* LuPd(100) on a Gd$_{3}$NbO$_{7}$(010) substrate: r2SCAN+rVV10 (remark: this method failed a lab check: work of separation) work of separation 1.34 J m-2
* V(110)/anti-rutile-structured Ti$_{2}$N(110) interface: r2SCAN+rVV10 work of separation 4.15 J m-2, work of adhesion W$_{ad}$ (at most 2γ_metal) 4.15 J m-2, Young's contact angle 65 degrees, film–substrate separation 1.21 Å
* Ge(110) on a ZnSiAs$_{2}$(110) substrate: r2SCAN+rVV10 work of separation 2.11 J m-2, minimum film–substrate interatomic distance 2.37 Å, interface dipole Δ 0.13 eV
* Sr$_{3}$SnO(100) on a Cu(100) substrate: r2SCAN+rVV10 work of separation 1.83 J m-2, shortest distance across the interface 2.85 Å, Φ(film) − Φ(substrate) -1.25 eV
* MgBr$_{2}$(0001) on a rhombohedral MoS$_{2}$(0001) substrate: r2SCAN+rVV10 work of separation 0.237 J m-2, shortest distance across the interface 3.54 Å, interface dipole Δ -0.114 eV
* TaB$_{2}$(0001) on a PtS$_{2}$(0001) substrate: r2SCAN+rVV10 (remark: this method failed a lab check: work of separation) work of separation 2.68 J m-2
* P21/m HfSe3(001) on P-4m2 InGaP2(001) [zincblende (100)]: r2SCAN+rVV10 work of separation 0.273 J m-2, shortest distance across the interface 3.14 Å, interface dipole Δ -0.397 eV
* Au(110) on a BaMgF$_{4}$(010) substrate: r2SCAN+rVV10 (remark: this method failed a lab check: work of separation) work of separation 0.472 J m-2
* SiGe(110) on a ZnAl$_{2}$O$_{4}$(110) substrate: r2SCAN+rVV10 work of separation 1.59 J m-2, shortest distance across the interface 1.74 Å, interface dipole Δ 0.66 eV
* SbI$_{3}$(0001) on a Cu$_{2}$CdSiS$_{4}$(010) substrate: r2SCAN+rVV10 work of separation 0.24 J m-2, shortest distance across the interface 3.55 Å, interface dipole Δ -0.08 eV
* BeS(110) on a BAs(110) substrate: r2SCAN+rVV10 work of separation 2.14 J m-2, shortest distance across the interface 1.97 Å, interface dipole Δ -0.948 eV
* SrCN$_{2}$(01-12) on a CaMg$_{2}$Sb$_{2}$(0001) substrate: r2SCAN+rVV10 work of separation 0.86 J m-2, shortest distance across the interface 2.13 Å, interface dipole Δ -1.81 eV
* TaTe$_{4}$(100) on a BPO$_{4}$(100) substrate: r2SCAN+rVV10 (remark: this method failed a lab check: work of separation) work of separation 0.10 J m-2
* ZrN(100) on a Ta$_{3}$I$_{7}$(001) substrate: r2SCAN+rVV10 (remark: this method failed a lab check: work of separation) work of separation 0.68 J m-2
* Sn(101) on a ZrH$_{2}$(101) substrate: r2SCAN+rVV10 work of separation 1.75 J m-2, shortest distance across the interface 2.77 Å, Φ(film) − Φ(substrate) 0.261 eV
* Ge$_{4}$As$_{2}$Te$_{7}$(0001) on an YScO$_{3}$(110) substrate: r2SCAN+rVV10 work of separation 0.38 J m-2, shortest distance across the interface 2.90 Å